Computed values

PbNiH₆ (R3̄m) was studied in optB88-vdW, where its θ_D from elastic constants equals 318.6 K. Within r2SCAN+rVV10, NpCdCsSe₃ (Cmcm) is found to have a m*_h,a of 0.36 mₑ, a hole effective mass along b of 23 mₑ and a c-axis hole effective mass of 24 mₑ. Hole-type charge carriers in Sn₄GeTe₅ (I4) was studied in HSE06 with spin–orbit coupling, where its Seebeck coefficient α for a doping density of 1e+18/cm³ at 600 K equals 296 μV/K, its Seebeck coefficient α for a doping density of 1e+19/cm³ at 600 K equals 319 μV/K, its Seebeck coefficient α for a doping density of 1e+20/cm³ at 600 K equals 170 μV/K and its Seebeck coefficient α for a doping density of 1e+21/cm³ at 600 K equals 60 μV/K. antifluorite distrontium silicide was studied in r2SCAN, where its energy above hull (E_hull) equals 6 meV/atom, its cohesive energy per atom equals 3.21 eV atom⁻¹ and its ρ equals 3.04 g/cm^3. Within PBEsol, CsMgBiBr6 (P312) is found to have an electron band mass of 0.95 mₑ. C₂Br₂F₄ (P2₁/c) was studied in r2SCAN+rVV10, where its electron density-of-states effective mass equals 4.2 mₑ, its effective density of states in the conduction band at 300 K equals 2.2e+20 per cm³, its spacing of the two lowest CBs equals 0.12 eV, its effective mass of holes equals 4.1 mₑ, its valence band DOS mass equals 6.9 mₑ and its effective DOS N_v (T = 300 K) equals 4.6e+20 per cm³. Within r2SCAN+rVV10, Cd2SnSe4 (Imma) is found to have a K_0 of 60 GPa. InCu₃Sr₂ (Fmmm) was studied in r2SCAN, where its average Bader charge of Sr equals 1.36 e, its average Bader charge of Cu equals -0.67 e and its average Bader charge of In equals -0.72 e. LaRb₃Cl₆ (R3̄) was studied in WC, where its enthalpy of formation equals -2.33 eV atom⁻¹. SiGe₃N₄O₂ (P1) (+4.5% biaxial strain in (001), no Poisson relaxation) was studied in r2SCAN, where its electron band mass equals 0.33 mₑ. AlZrSc₂O (P4/mmm) was studied in r2SCAN, where its unscreened Drude ħω_p equals 3.77 eV, its position of the lowest plasmon resonance equals 9.36 eV, its fraction of incident sunlight absorbed by an opaque specimen equals 47 %, its visible light transmittance of a 10 nm film equals 19 %, its hyperbolic bandwidth equals 0.00 eV and its mean imaginary part of the interband dielectric function from 800 to 2500 nm equals 20. MgIrTlH6 (P312) was studied in r2SCAN shifted to the HSE06 gap with spin–orbit coupling, where its refractive index in the long-wavelength limit equals 2.24, its high-frequency dielectric constant equals 5.02, its n(589 nm) equals 2.36, its Δn (long-wavelength limit) equals 0.168, its birefringence at 589 nm equals 0.207 and its photon energy hν at the 1 per micron onset of direct absorption equals 3.46 eV. GaAl(BO3)2 (R-3) was studied in r2SCAN, where its elastic constant C11 equals 495 GPa, its elastic constant C12 equals 158 GPa, its elastic constant C13 equals 104 GPa, its elastic constant C33 equals 323 GPa, its elastic constant C44 equals 105 GPa and its elastic constant C14 equals 20.6 GPa. BiSbS₂F₂ (Pmn2₁) was studied in HSE06+D3(BJ), where its computed bandgap energy equals 2.37 eV. olivine-type TmNaGeO₄ was studied in r2SCAN, where its hole effective mass along b equals 1.5 mₑ and its c-axis hole effective mass equals 5.1 mₑ. Within HSE06, nitrogen-site oxygen (ON) (next to 1 Al, 1 In and 4 Sc) in AlIn₂Sc₅N₈ (C222) (on 1 of 16 sublattice sites) (remark: doubtful: it includes the strain energy of another functional's geometry) is found to have a substitution energy E_sub of -2.05 eV.